{"compound": "RbAuGeS3", "space_group": "C2/m", "method": "r²SCAN+rVV10", "E(VB) − E(VB−1) [eV]": 0.08}
{"compound": "Cs2ZnMnF6", "space_group": "Fm-3m", "method": "r²SCAN+U", "shortest Zn–F bond length [angstrom]": 2.09, "shortest Mn–F bond length [angstrom]": 2.18, "shortest Cs–F bond length [angstrom]": 3.02}
{"compound": "ZrTiCSe", "space_group": "P-3m1", "method": "DFT-r2SCAN", "average QTAIM atomic volume of Zr [Å³]": 12.8, "average QTAIM atomic volume of Ti [Å³]": 9.4, "average QTAIM atomic volume of C [Å³]": 14.8, "average QTAIM atomic volume of Se [Å³]": 23.0}
{"compound": "ScNpO4", "space_group": "Cmmm", "method": "r²SCAN+U", "magnitude of ms(Np) with SOC [μ_B]": 1.68}